formula	symmetry	functional	lowest q = 0 optical phonon frequency ν_opt (minus sign if imaginary) [cm^-1]
TaPt8	I4/mmm	GFN1-xTB (tight binding)	69.46